Task: estimate the PET-MAD-S 1.6 (machine-learned potential) result for Sr₄Au₃Sb [I4/mmm].
Answer: C44 21.80 GPa, Voigt-Reuss-Hill Poisson ratio ν_VRH 0.250, polycrystalline longitudinal elastic wave velocity v_l 3.064 km s⁻¹, polycrystalline shear wave velocity 1.768 km s⁻¹ and θ_D^el 190.2 K

Task: estimate the r²SCAN result for La2MgPd4Sb3 [P-4m2].
Answer: electric field gradient V_zz at La 4.90 ×10²¹ V/m², asymmetry parameter η of the La EFG tensor 0.87, abs(C_Q) for La 24.4 MHz, highest nuclear quadrupole resonance frequency of lanthanum 4.80 MHz, electric field gradient V_zz at Mg 0.11 ×10²¹ V/m² and asymmetry parameter η of the Mg EFG tensor 0.00

Q: What does r²SCAN+rVV10 with HSE06 band edges give for P63/m Nb3Te4(10-10) on R-3m B(01-12) (remark: this method failed a lab check: a barrier's change between two metals on one substrate)?
A: The barrier height Φ_Bn is 1.07 eV and the barrier height Φ_Bp is 0.98 eV.

Q: What does r²SCAN give for Na₆BaO₄ [P4₂/nmc]?
A: The minimum Na–O interatomic distance is 2.32 Å and the minimum Ba–O interatomic distance is 2.52 Å.